CuPb4Se4S4 [R3m] was studied in PBE, where its unit cell volume (hexagonal axes) equals 1078 Å³ and its number of formula units Z equals 3. Within PBEsol, Ge2InO6Ta [No. 123] is found to have a volume of the unit cell (Z = 1) of 131.4 Å³.